{"formula": "SnPbSe2", "sg": "P4/nmm", "xc": "PET-MAD-S 1.6 (machine-learned potential)", "volume of the unit cell [Å³]": 229.9, "number of atoms in the cell": 8, "volume per atom [Å³]": 28.74}
{"formula": "FeCuSr2O3Se", "sg": "P4/nmm", "xc": "SOGGA", "volume of the unit cell (Z = 2) [Å³]": 237.5}
{"formula": "PbSi4C", "sg": "P3m1", "xc": "BEEF-vdW", "volume of the unit cell [Å³]": 230.5, "number of atoms in the cell": 12}
{"formula": "ZnSm2BaO5", "sg": "Pnma", "xc": "DFT (PBEsol)", "volume of the unit cell [Å³]": 515.2, "number of atoms in the cell": 36}
{"formula": "WTaHfC3", "sg": "C2/c", "xc": "optB88-vdW", "volume of the unit cell (24 atoms) [Å³]": 272.5}
{"formula": "CdCN2 (cadmium cyanamide)", "sg": "R-3m", "xc": "r²SCAN+rVV10", "volume of the unit cell (hexagonal axes) [Å³]": 156.5, "number of formula units Z": 3, "volume per atom [Å³]": 13.04}
{"formula": "ZnSn2Sb2", "sg": "P3m1", "xc": "hybrid DFT (HSE06)", "volume of the unit cell (Z = 1) [Å³]": 139.8, "volume per atom [Å³]": 27.96}
{"formula": "Zn2AgMg", "sg": "I4/mmm", "xc": "SCAN", "volume of the unit cell [Å³]": 124.8, "number of formula units Z": 2}
{"formula": "RbBrF6 (rubidium hexafluorobromate)", "sg": "R-3m", "xc": "hybrid DFT (HSE06)", "volume of the unit cell (hexagonal axes, 24 atoms) [Å³]": 416.3, "volume per atom [Å³]": 17.35}
{"formula": "IrAsO4", "sg": "I41md", "xc": "vdW-DF-cx", "volume of the unit cell [Å³]": 262.7, "number of atoms in the cell": 24, "volume per atom [Å³]": 10.95}
{"formula": "PbGaFe2Pr", "sg": "I4mm", "xc": "DFT-LDA", "remark": "not the ground state", "volume of the unit cell (10 atoms) [Å³]": 184.9}
{"formula": "PdSrSi3", "sg": "I4mm", "xc": "DFT (PBEsol)", "volume of the unit cell [Å³]": 181.9, "number of formula units Z": 2}
{"formula": "MgI2", "sg": "R-3m", "xc": "DFT-LDA", "volume of the unit cell (hexagonal axes, Z = 3) [Å³]": 292.4, "volume per atom [Å³]": 32.48}
{"formula": "SiC (silicon carbide)", "sg": "R-3m", "xc": "non-SCC DFTB (tight binding)", "volume of the unit cell (hexagonal axes) [Å³]": 132.2, "number of atoms in the cell": 12}
{"formula": "SnSbCl", "sg": "P3m1", "xc": "DFT (PBEsol)", "volume of the unit cell (Z = 1) [Å³]": 88.64, "volume per atom [Å³]": 29.55}
{"formula": "PdAu6Ga", "sg": "I4/mmm", "xc": "OFR2", "volume of the unit cell [Å³]": 265.2, "number of atoms in the cell": 16}